When Cu₂YCa (Amm2) is calculated with DFT (r2SCAN), the convex hull distance ΔE_hull is 46 meV atom⁻¹, the atomisation energy per atom is 3.64 eV/atom, the Fermi-level density of states is 0.61 per eV per atom, the bare linear specific-heat coefficient γ_b is 5.72 mJ/(mol K²) and the D_calc is 4.75 g/cm^3.
We ran DFT (r2SCAN) on ZnGa5Bi (P4/mmm) and found that its convex hull distance ΔE_hull is 164 meV atom⁻¹, its atomisation energy per atom is 2.41 eV/atom, its Fermi-level density of states is 0.37 per eV per atom, its bare linear specific-heat coefficient γ_b is 6.16 mJ/(mol K²), its D_calc is 7.27 g/cm^3 and its energy of formation including the spin-orbit interaction is 0.163 eV/atom.
We ran DFT (r2SCAN) on ZnAu₃Cu₆ (P2₁/m) and found that its convex hull distance ΔE_hull is 24 meV atom⁻¹, its atomisation energy per atom is 3.57 eV/atom, its Fermi-level density of states is 0.28 per eV per atom, its bare linear specific-heat coefficient γ_b is 6.5 mJ/(mol K²), its D_calc is 12.71 g/cm^3 and its energy of formation including the spin-orbit interaction is -0.066 eV/atom.
We ran DFT (r2SCAN) on PtPdFe (C2/c) and found that its convex hull distance ΔE_hull is 31 meV atom⁻¹, its atomisation energy per atom is 5.04 eV/atom, its Fermi-level density of states is 0.52 per eV per atom, its bare linear specific-heat coefficient γ_b is 3.69 mJ/(mol K²), its D_calc is 13.81 g/cm^3 and its energy of formation including the spin-orbit interaction is -0.215 eV/atom.
When Zn₂Cu₃La (Cmcm) is calculated with DFT (r2SCAN), the convex hull distance ΔE_hull is 14 meV atom⁻¹, the atomisation energy per atom is 3.33 eV/atom, the Fermi-level density of states is 0.37 per eV per atom, the bare linear specific-heat coefficient γ_b is 5.28 mJ/(mol K²) and the D_calc is 7.57 g/cm^3.
When GaNiIr₂ (Fm3̄m) is calculated with DFT (r2SCAN), the convex hull distance ΔE_hull is 31 meV atom⁻¹, the atomisation energy per atom is 5.65 eV/atom, the Fermi-level density of states is 0.74 per eV per atom, the bare linear specific-heat coefficient γ_b is 6.96 mJ/(mol K²), the D_calc is 16.11 g/cm^3 and the energy of formation including the spin-orbit interaction is -0.195 eV/atom.
We ran DFT (r2SCAN) on ZnLaAs₂ (P4/nmm) and found that its convex hull distance ΔE_hull is 134 meV atom⁻¹, its atomisation energy per atom is 3.70 eV/atom, its Fermi-level density of states is 0.30 per eV per atom, its bare linear specific-heat coefficient γ_b is 2.84 mJ/(mol K²) and its D_calc is 6.60 g/cm^3.
We ran DFT (r2SCAN) on ScHfTi (P-6m2) and found that its convex hull distance ΔE_hull is 68 meV atom⁻¹, its atomisation energy per atom is 4.97 eV/atom, its Fermi-level density of states is 0.83 per eV per atom, its bare linear specific-heat coefficient γ_b is 5.88 mJ/(mol K²), its D_calc is 7.19 g/cm^3 and its energy of formation including the spin-orbit interaction is 0.055 eV/atom.
When Pt₆Ni₂Ge (C2/m) is calculated with DFT (r2SCAN), the convex hull distance ΔE_hull is 53 meV atom⁻¹, the atomisation energy per atom is 5.42 eV/atom, the Fermi-level density of states is 0.73 per eV per atom, the bare linear specific-heat coefficient γ_b is 15.48 mJ/(mol K²), the D_calc is 17.49 g/cm^3 and the energy of formation including the spin-orbit interaction is -0.154 eV/atom.
We ran DFT (r2SCAN) on GaZrSc₂ (Pmma) and found that its convex hull distance ΔE_hull is 89 meV atom⁻¹, its atomisation energy per atom is 4.47 eV/atom, its Fermi-level density of states is 0.79 per eV per atom, its bare linear specific-heat coefficient γ_b is 7.48 mJ/(mol K²) and its D_calc is 4.89 g/cm^3.
When Fe2CrAl (Fm-3m) is calculated with DFT (r2SCAN), the convex hull distance ΔE_hull is 176 meV atom⁻¹, the atomisation energy per atom is 4.10 eV/atom, the Fermi-level density of states is 0.60 per eV per atom, the bare linear specific-heat coefficient γ_b is 5.64 mJ/(mol K²) and the D_calc is 6.57 g/cm^3.
When Pd₃Ni (Pmm2) is calculated with DFT (r2SCAN), the convex hull distance ΔE_hull is 76 meV atom⁻¹, the atomisation energy per atom is 4.19 eV/atom, the Fermi-level density of states is 1.08 per eV per atom, the bare linear specific-heat coefficient γ_b is 10.24 mJ/(mol K²) and the D_calc is 11.05 g/cm^3.
We ran DFT (r2SCAN) on Ru₂BaO₈ (C2/m) and found that its convex hull distance ΔE_hull is 100 meV atom⁻¹, its atomisation energy per atom is 4.66 eV/atom, its Fermi-level density of states is 0.57 per eV per atom, its bare linear specific-heat coefficient γ_b is 14.9 mJ/(mol K²) and its D_calc is 4.31 g/cm^3.
When Zn₂PdZr (P2₁/m) is calculated with DFT (r2SCAN), the convex hull distance ΔE_hull is 52 meV atom⁻¹, the atomisation energy per atom is 3.65 eV/atom, the Fermi-level density of states is 0.73 per eV per atom, the bare linear specific-heat coefficient γ_b is 6.84 mJ/(mol K²) and the D_calc is 8.30 g/cm^3.
We ran DFT (r2SCAN) on AuIr₃La₂Sb₄ (P4̄m2) and found that its convex hull distance ΔE_hull is 60 meV atom⁻¹, its atomisation energy per atom is 5.02 eV/atom, its Fermi-level density of states is 0.42 per eV per atom, its bare linear specific-heat coefficient γ_b is 9.8 mJ/(mol K²), its D_calc is 11.33 g/cm^3 and its energy of formation including the spin-orbit interaction is -0.722 eV/atom.
We ran DFT (r2SCAN) on Au₂Pd₁₅La₂ (R3̄m) and found that its convex hull distance ΔE_hull is 24 meV atom⁻¹, its atomisation energy per atom is 4.39 eV/atom, its Fermi-level density of states is 1.04 per eV per atom, its bare linear specific-heat coefficient γ_b is 46.4 mJ/(mol K²), its D_calc is 11.42 g/cm^3 and its energy of formation including the spin-orbit interaction is -0.383 eV/atom.